We ran DFT (r2SCAN) on LaFeRhSi2 (I-4m2, no. 119) and found that its shear modulus is 68.2 GPa, its tensile modulus is 170 GPa, its Poisson ratio is 0.24, its D_calc is 6.81 g/cm3, its bulk modulus is 108 GPa and its universal anisotropy index (5G_V/GR + KV/KR − 6) is 0.39.
We ran DFT (r2SCAN) on NiCo4S8 (F-43m, no. 216) and found that its incompressibility is 75 GPa.
When 1T-hafnium(IV) selenide (-2.4% [11-20] uniaxial strain) is calculated with HSE06+D3(BJ), the lowest optical phonon frequency at Γ (imaginary shown as negative) is 108.9 cm⁻¹.
We ran DFT (r2SCAN) on SrGe3 (I4/mmm, no. 139) and found that its abs. cross section per particle volume (small sphere in water, 400–700 nm) is 14 μm²/μm³ and its abs. cross section per particle volume (small sphere in water, 700–1350 nm) is 3.3 μm²/μm³.
When Ag2CrF5 (Immm, no. 71) is calculated with r²SCAN+U, the net magnetic moment μ is 0.0 μB per atom.
We ran hybrid DFT (HSE06) on Ag4CuF6 (P4/mnc, no. 128) and found that its calculated minimum direct band gap is 2.43 eV.
When Ag2VO(P2O7) (P21/c, no. 14) is calculated with r²SCAN+U (remark: without LO-TO splitting), the highest phonon wavenumber at q = 0 (without LO–TO splitting) is 1180 cm⁻¹.
We ran r²SCAN+rVV10 on Rb2MgGaSb2 (Ibam) and found that its PDOS(EF) of gallium 4s orbitals per eV per atom of Ga is 0.24, its PDOS(EF) of gallium 4p orbitals per eV per atom of Ga is 0.056, its PDOS(EF) of antimony 5s orbitals per eV per atom of Sb is 0.005 and its PDOS(EF) of antimony 5p orbitals per eV per atom of Sb is 0.15.
When HfSe2S (P21/m, no. 11) is calculated with r²SCAN+rVV10, the D_calc is 6.86 g/cm3, the formation energy with respect to competing phases is -6 meV per atom and the E_coh is 5.06 eV per atom.
We ran r²SCAN + spin-orbit coupling on hole carriers in Ruddlesden-Popper Sr2HfO4 and found that its maximum S²σ/τ at 300 K is 22 ×10¹⁰ W/(m K² s), its maximum S²σ/τ at 600 K is 39 ×10¹⁰ W/(m K² s) and its maximum S²σ/τ at 900 K is 45 ×10¹⁰ W/(m K² s).
When LaCu4Si3 (P4/mmm, no. 123) is calculated with DFT (r2SCAN), the interband contribution to ε2 at 0.5 eV is 57, the interband contribution to ε2 at 0.75 eV is 28, the interband contribution to ε2 at 1 eV is 17, the interband contribution to ε2 at 1.25 eV is 12, the interband contribution to ε2 at 1.5 eV is 14 and the interband contribution to ε2 at 2 eV is 7.8.
We ran hybrid DFT (HSE06) on TbCr3(BO3)4 (R32, no. 155) (remark: 4f levels left out) and found that its calculated minimum direct band gap is 4.89 eV.